Simulation summary

HSE06 predicts that monoclinic FeK₂F₆ (C2/m) has a calculated smallest valence-to-conduction band separation at the same k-point of 2.26 eV.
HSE06 predicts that tetragonal zinc dibromide (I4₁/acd) has a calculated smallest valence-to-conduction band separation at the same k-point of 4.52 eV, a calculated electronic band gap Eg with SOC included of 4.34 eV and a calculated direct gap Eg,dir with spin-orbit coupling included of 4.34 eV.
HSE06 predicts that monoclinic Ag₃SiP₇ (P2₁/m) has a calculated smallest valence-to-conduction band separation at the same k-point of 1.02 eV and a calculated electronic band gap Eg with SOC included of 0.96 eV.
HSE06 predicts that LaCO (C2/m) has a calculated smallest valence-to-conduction band separation at the same k-point of 4.49 eV, a crystal density of 5.38 g/cm³ and an energy above the convex hull of competing phases of 46 meV/atom.